Simulation summary

[hybrid DFT (HSE06)] MgScNi [P-62m], (10-10) surface, 12.1 Å film: mean density of states in a window of roughly ±0.2 eV centred on EF = 0.623 states/eV per atom
[DFT (PBEsol)] Pt7In [Fm-3m] (remark: doubtful): mean density of states in a window of roughly ±0.2 eV centred on EF = 1.103 states/eV per atom
[HISS] Ir5Rh4 [I4/mmm]: mean density of states in a window of roughly ±0.2 eV centred on EF = 0.689 states/eV per atom
[DFT (LDA)] TaNbC2 [P-3m1] (remark: doubtful): mean density of states in a window of roughly ±0.2 eV centred on EF = 0.488 states/eV per atom
[MVS] MnCoSe2 [P-4m2]: mean density of states in a window of roughly ±0.2 eV centred on EF = 0.753 states/eV per atom, average electron speed at the Fermi level = 3.051 10⁵ m/s, spin polarization ratio near the Fermi energy = -14.03 %, largest local spin magnetic moment μ_spin = 3.864 Bohr magnetons
[SG4] Ge3Si2C [P3m1], +0.8% equibiaxial strain in (11-20): mean density of states in a window of roughly ±0.2 eV centred on EF = 0.109 states/eV per atom, total energy per atom referenced to zero strain = 1.409 meV per atom, mean in-plane stress (negative in compression) = 1.609 GPa
[DFT (PBEsol)] Cr5Al [P4/mmm], (101) surface, 8.2 Å film (remark: doubtful): mean density of states in a window of roughly ±0.2 eV centred on EF = 0.885 states/eV per atom, spin polarization ratio near the Fermi energy = 9.78 %, largest local spin magnetic moment μ_spin = 2.301 Bohr magnetons
[PBEsol+SOC] HfMn2P2 [I4/mmm]: mean density of states in a window of roughly ±0.2 eV centred on EF = 0.715 states/eV per atom
[WC] Si3C [P3m1], at 10 GPa: mean density of states in a window of roughly ±0.2 eV centred on EF = 0.310 states/eV per atom, average electron speed at the Fermi level = 6.660 10⁵ m/s
[AM05] SrMg4 [I4/m]: mean density of states in a window of roughly ±0.2 eV centred on EF = 0.494 states/eV per atom
[DFT (LDA)] CoPt3 [Pmmn]: mean density of states in a window of roughly ±0.2 eV centred on EF = 1.428 states/eV per atom, spin polarization ratio near the Fermi energy = -37.80 %, largest local spin magnetic moment μ_spin = 1.888 Bohr magnetons [lab value: CoPt3 (Cu3Au type, Pm-3m): ordered moment = 1.64 μB (for Co, atomically ordered)]
[DFT (PBEsol)] NiAgIn4 [P4/mmm]: mean density of states in a window of roughly ±0.2 eV centred on EF = 0.366 states/eV per atom, modulus of rigidity (Hill average) = 27.96 GPa, polycrystalline Young's modulus (Hill) = 74.67 GPa, second-order elastic constant C11 = 114.1 GPa, second-order elastic constant C12 = 55.76 GPa, second-order elastic constant C13 = 60.24 GPa
[DFT (PBEsol)] MoRuGe, (11-20)-oriented film, film thickness ~8 Å, plane indexed on the ordered lattice, W replacing the outermost Ru atoms: mean density of states in a window of roughly ±0.2 eV centred on EF = 0.671 states/eV per atom
[DFT (r2SCAN)] Au3Ni4 [C2/m]: mean density of states in a window of roughly ±0.2 eV centred on EF = 0.994 states/eV per atom, spin polarization ratio near the Fermi energy = -66.17 %, largest local spin magnetic moment μ_spin = 0.676 Bohr magnetons
[optB88-vdW] Ba9Ga4(001) surface [I4/m], thickness t = 8.4 Å: mean density of states in a window of roughly ±0.2 eV centred on EF = 1.029 states/eV per atom
[HISS] Ni5Ge [C2/m], (100) surface, 7.4 Å film (remark: doubtful: the run may have ended in a false, metastable or unconverged electronic or spin state): mean density of states in a window of roughly ±0.2 eV centred on EF = 0.193 states/eV per atom, spin polarization ratio near the Fermi energy = 25.68 %, largest local spin magnetic moment μ_spin = 0.943 Bohr magnetons
[WC] YCoSi [P4/nmm]: mean density of states in a window of roughly ±0.2 eV centred on EF = 0.947 states/eV per atom, largest local spin magnetic moment μ_spin = 0.000 Bohr magnetons
[v2-sregTM] TaRuCo [P6_3/mmc], uniaxially strained by -3% along [0001]: mean density of states in a window of roughly ±0.2 eV centred on EF = 0.630 states/eV per atom
[DFT (PBEsol)] NbIrTiAl [F-43m] (remark: not the ground state): mean density of states in a window of roughly ±0.2 eV centred on EF = 1.030 states/eV per atom, average electron speed at the Fermi level = 2.409 10⁵ m/s, spin polarization ratio near the Fermi energy = -0.67 %, largest local spin magnetic moment μ_spin = 1.149 Bohr magnetons
[hybrid DFT (HSE06)] half-Heusler ErPtBi, +2% equibiaxial strain in (001): mean density of states in a window of roughly ±0.2 eV centred on EF = 0.024 states/eV per atom, spin polarization ratio near the Fermi energy = -3.06 %, largest local spin magnetic moment μ_spin = 2.985 Bohr magnetons
[DFT (PBEsol)] Ga-III(110) surface [I4/mmm], thickness t = 10.0 Å (remark: doubtful): mean density of states in a window of roughly ±0.2 eV centred on EF = 0.541 states/eV per atom
[hybrid DFT (HSE06)] ZnIr2Ga [Fm-3m], lattice fixed to that of ZnCo2Ga: mean density of states in a window of roughly ±0.2 eV centred on EF = 0.145 states/eV per atom
[DFT (PBEsol)] AuSbSe [C2/m], lattice fixed to that of AuSbTe: mean density of states in a window of roughly ±0.2 eV centred on EF = 0.273 states/eV per atom
[DFT (PBEsol)] AuAsTe [P-1]: mean density of states in a window of roughly ±0.2 eV centred on EF = 0.326 states/eV per atom, modulus of rigidity (Hill average) = 15.96 GPa, polycrystalline Young's modulus (Hill) = 42.98 GPa, Voigt-Reuss-Hill Poisson ratio ν_VRH = 0.347, longitudinal wave velocity of the polycrystalline aggregate = 2.722 km s⁻¹, polycrystalline transverse sound velocity = 1.318 km s⁻¹
[DFT (r2SCAN)] Mg3Cu3Sb4 [P-43m]: mean density of states in a window of roughly ±0.2 eV centred on EF = 0.414 states/eV per atom
[r²SCAN+rVV10] WTiMoS6 [P3m1]: mean density of states in a window of roughly ±0.2 eV centred on EF = 0.178 states/eV per atom
[MGGAC] La2MnCoSi6 [Amm2], -1.5% equibiaxial strain in (001): mean density of states in a window of roughly ±0.2 eV centred on EF = 0.412 states/eV per atom
[HSEsol] HgHfPd [P4/nmm]: mean density of states in a window of roughly ±0.2 eV centred on EF = 0.413 states/eV per atom
[DFT (PBEsol)] Mo6IrAl [Pm-3] (remark: doubtful): mean density of states in a window of roughly ±0.2 eV centred on EF = 1.042 states/eV per atom
[mBEEF] Sr3PdSn3Bi2, (10-10)-oriented film, ca. 14 Å thick, in the ordered crystal's own setting: mean density of states in a window of roughly ±0.2 eV centred on EF = 0.325 states/eV per atom
[DFT (PBEsol)] WCoNi2Si5(11-20) surface [P3m1], thickness t = 5.6 Å: mean density of states in a window of roughly ±0.2 eV centred on EF = 0.598 states/eV per atom
[HSEsol] InAu2Sb [R-3m], [1-100] axis strained by +2.4%, remaining dimensions unchanged: mean density of states in a window of roughly ±0.2 eV centred on EF = 0.383 states/eV per atom, average electron speed at the Fermi level = 12.35 10⁵ m/s, total energy per atom referenced to zero strain = 4.743 meV per atom, σ (uniaxial, tension positive) = 2.825 GPa